Computed values

rhombohedral ordered Sc0.5Ga0.5N in R-3m by PET-OMAD-S (machine-learned potential) => unit cell volume (hexagonal axes) 123.3 Å³, number of atoms in the cell 12